{"compound": "TiMo5", "space_group": "#164", "method": "TM", "conventional cell volume [Å³]": 93.23, "number of atoms in the cell": 6}
{"compound": "BaFeO3", "space_group": "#221", "method": "HSE06", "conventional cell volume [Å³]": 61.17, "number of atoms in the cell": 5}
{"compound": "Tb3Mn3Sn8", "space_group": "#71", "method": "PBE", "conventional cell volume (Z = 2) [Å³]": 672.3, "volume per atom [Å³]": 24.01}
{"compound": "Al4Si3", "space_group": "#51", "method": "r2SCAN", "conventional cell volume (Z = 4) [Å³]": 500.9}